r²SCAN gives Bi₂HBO₅ (#8) a volume of the conventional unit cell (Z = 2) of 232.9 Å³.
rigid-ion Morse (force field) gives Sr₂SnTiO₆ (#225) a unit-cell volume (Z = 4) of 509.4 Å³ and a volume per atom of 12.73 Å³.
GGA-PBEsol gives TiV₂Ir (#216) a unit cell volume (16 atoms) of 217.9 Å³.
r2SCAN+U+rVV10 gives VTcCl₆ (#163) a cell volume V of 363.8 Å³ and a number of atoms in the cell of 16.
GFN1-xTB (tight binding) gives W₂S₃Se (#8) a unit cell volume (12 atoms) of 207.9 Å³.
r2SCAN+D3(BJ) predicts that BiAlSb₂Te₆ (#160) has a unit cell volume (hexagonal axes, 30 atoms) of 954.0 Å³.
HSE06+D3(BJ) gives HfOHI (#166) a unit-cell volume (hexagonal axes) of 358.5 Å³, a number of formula units Z of 6 and a volume per atom of 14.94 Å³.
r²SCAN gives Gd₃Ru₂Ge₃ (#63) a unit cell volume (32 atoms) of 656.6 Å³.
r2SCAN+rVV10 predicts that InTi4Te8 (R3m) has a cell volume V (hexagonal axes) of 1113 Å³ and a number of formula units Z of 3.
r2SCAN+D3(BJ) predicts that K₃Li₃Bi₂ (#187) has a unit-cell volume of 266.1 Å³, a number of formula units Z of 1 and a volume per atom of 33.27 Å³.
optB88-vdW gives Y₂O₂Te (#139) a cell volume V (10 atoms) of 193.0 Å³.
PET-OMAD-S (machine-learned potential) gives SrZrSb₂ (#166) a unit cell volume (hexagonal axes) of 350.2 Å³, a number of formula units Z of 3 and a volume per atom of 29.19 Å³.
r²SCAN predicts that Au₅Ag₄In₂ (#55) has a volume of the conventional unit cell of 411.5 Å³ and a number of formula units Z of 2.
r²SCAN gives Ba₂LaIrO₆ (#12) a cell volume of 314.8 Å³ and a number of formula units Z of 2.
PET-MAD-S 1.6+D3(BJ) (machine-learned potential) gives In₂Sb₂Se₃Te₃ (#8) a volume of the unit cell (20 atoms) of 575.5 Å³.
PET-OMat-S+D3(BJ) (machine-learned potential) predicts that monoclinic BaCO₃ (#11) has a unit cell volume of 159.6 Å³ and a number of formula units Z of 2.